First-principles data

Ta₂Nb₄Mo (P-1) | r2SCAN meta-GGA | magnitude of CQ(Mo): 0.894 MHz | frequency of the uppermost Mo NQR line: 0.240 MHz
Sn₃PS₄Cl₃ (R3) | r2SCAN+rVV10 | magnitude of CQ(Cl): 26.3 MHz | frequency of the uppermost Cl NQR line: 13.3 MHz
MgMnSnS₄ (Imma) | r2SCAN meta-GGA | magnitude of CQ(Mn): 12.0 MHz | frequency of the uppermost Mn NQR line: 3.60 MHz | Vzz(Sn): -7.97 ×10²¹ V/m² | tin electric field gradient (EFG) asymmetry parameter: 0.21
BaSrAg₃ (Cmcm) | r2SCAN meta-GGA | magnitude of CQ(Sr): 2.72 MHz | frequency of the uppermost Sr NQR line: 0.427 MHz
KAg₃O₂ (Ibam) | r2SCAN meta-GGA | magnitude of CQ(O): 3.66 MHz | frequency of the uppermost O NQR line: 1.01 MHz
Sr₂LaN₂ (R-3m) | r2SCAN+rVV10 | magnitude of CQ(La): 10.5 MHz | frequency of the uppermost La NQR line: 2.26 MHz | Vzz(N): 0.42 ×10²¹ V/m² | nitrogen electric field gradient (EFG) asymmetry parameter: 0.00 | magnitude of CQ(N): 0.207 MHz | frequency of the uppermost N NQR line: 0.155 MHz
LaZrAsO (P4/nmm) | r2SCAN meta-GGA | magnitude of CQ(Zr): 30.3 MHz | frequency of the uppermost Zr NQR line: 9.10 MHz | Vzz(As): 3.23 ×10²¹ V/m² | arsenic electric field gradient (EFG) asymmetry parameter: 0.00 | magnitude of CQ(As): 24.3 MHz | frequency of the uppermost As NQR line: 12.1 MHz
HfRh₃Ge₂ (P6₃/mmc) | r2SCAN meta-GGA | magnitude of CQ(Ge): 34.1 MHz | frequency of the uppermost Ge NQR line: 5.69 MHz
Ca₂Cu(Te₂O₄F₂)(TeO₃)₂ (P-1) | r2SCAN+U | magnitude of CQ(Cu): 45.7 MHz | frequency of the uppermost Cu NQR line: 22.9 MHz | Vzz(F): 11.5 ×10²¹ V/m² | fluorine electric field gradient (EFG) asymmetry parameter: 0.18
Cu₂MnTi₃S₈ (R-3m) | r2SCAN meta-GGA | magnitude of CQ(Mn): 4.13 MHz | frequency of the uppermost Mn NQR line: 1.24 MHz | Vzz(Ti): 1.87 ×10²¹ V/m² | titanium electric field gradient (EFG) asymmetry parameter: 0.30 | magnitude of CQ(Ti): 11.1 MHz | frequency of the uppermost Ti NQR line: 2.37 MHz
Cs₂BaNb₂O₇ (C2/m) | r2SCAN meta-GGA | magnitude of CQ(Ba): 10.1 MHz | frequency of the uppermost Ba NQR line: 5.07 MHz | Vzz(Nb): -11.0 ×10²¹ V/m² | niobium electric field gradient (EFG) asymmetry parameter: 0.14 | magnitude of CQ(Nb): 85.4 MHz | frequency of the uppermost Nb NQR line: 14.2 MHz
SrMn(SO₄)₂ (R-3) | r2SCAN+U | magnitude of CQ(Mn): 9.50 MHz | frequency of the uppermost Mn NQR line: 2.85 MHz | Vzz(S): -0.33 ×10²¹ V/m² | sulfur electric field gradient (EFG) asymmetry parameter: 0.00 | magnitude of CQ(S): 0.551 MHz | frequency of the uppermost S NQR line: 0.275 MHz